DFT results

With r2SCAN + spin-orbit coupling, we obtain for rhombohedral AuInO₂ (R3̄m) (remark: The undoped crystal's own electrons and holes change the coefficient by 10 μV/K or more up to 10¹⁸ per cm³ at 300 K, up to 10²⁰ at 600 K and up to 10²⁰ at 900 K, and the second set's often at heavier doping and lower temperature too. Those values hang on the gap, and on giving electrons and holes the same relaxation time. r2SCAN usually makes a gap too narrow. HSE06 gives these bands a gap of 0.95 eV) a undoped Seebeck coefficient (300 K) of 36 μV/K, a undoped Seebeck coefficient (600 K) of 22 μV/K and a undoped Seebeck coefficient (900 K) of 12 μV/K.

With r²SCAN, we obtain for monoclinic CaFeO₁₂Si₄Sr₂ (C2) a density of 3.87 g/cm³, an energy above competing phases of 39 meV/atom and a cohesive energy of 6.15 eV/atom.